Simulation summary

* Rb3CdMn2Cl9 (space group P-3m1): r2SCAN+U+rVV10 shifted to the HSE06 gap static index of refraction (electronic only) 1.76, optical permittivity ε_opt 3.09, refractive index at a wavelength of 589 nm 1.79, birefringence Δn at long wavelengths 0.000, double refraction for 589 nm light 0.000, Abbe number Vd 35
* κ-Al2O3: HSE06 HSE06 lattice thermal conductivity in the a direction at room temperature from the phonon BTE 10.21 W/m·K, lattice thermal conductivity along the b axis at room temperature from the Boltzmann transport equation with HSE06 7.81 W/m·K, c-axis κl at room temperature obtained by solving the BTE at the HSE06 level 7.02 W/m·K, MFP below which phonons contribute 50% of κ_lat at room temperature (HSE06, BTE) 27.7 nm, directionally averaged lattice thermal conductivity κL of the isotopically pure crystal at room temperature from the HSE06 phonon BTE 8.41 W/m·K, Γ_4ph/Γ_total of heat-carrying modes (300 K, BTE, HSE06) 13.2 %; vs experiment: Al2O3 (corundum, R-3c): thermal conductivity 0.3 W/(cm K) (in the basal plane, 298 K); Al2O3 (sapphire, R-3c): thermal conductivity 40 W/(m K) (single crystal, along c, 298 K)
* NiPd2AuAl4 (space group R-3m): r²SCAN orbital-resolved DOS at EF for Ni 3d (eV⁻¹ per Ni atom) 0.40, orbital-resolved DOS at EF for Pd 4d (eV⁻¹ per Pd atom) 0.16, orbital-resolved DOS at EF for Au 5d (eV⁻¹ per Au atom) 0.065, orbital-resolved DOS at EF for Al 3p (eV⁻¹ per Al atom) 0.24
* Cu2(SeH)Se (space group C2/m): HSE06 theoretical electronic band gap 0.00 eV
* K2VI5 (space group C2): r2SCAN+U+rVV10 valence-band separation Ev1 − Ev2 within the VBM spin channel 0.00 eV
* LaRhGa (space group P-62m): r²SCAN stiffness coefficient c11 113 GPa, stiffness coefficient c12 67.0 GPa, stiffness coefficient c13 97.0 GPa, stiffness coefficient c33 133 GPa, stiffness coefficient c44 34.5 GPa
* SrSn5Br12 (space group C2/m): r2SCAN+rVV10 Sn 5s electron count per atom (filled states) 2.0, occupied Sn 5s band centre relative to the VBM -4.93 eV, Sn 5p electron count per atom (filled states) 1.4, Br 4p electron count per atom (filled states) 5.4, occupied Br 4p band centre relative to the VBM -2.33 eV
* Na2PbHgCl6 (space group R3), -1.5% uniaxial strain along [1-100]: r²SCAN lowest ω_opt(Γ) (< 0 if imaginary) 50.87 cm^-1, mean clamped-ion dielectric constant 3.518, n∞ (orientational average) 1.876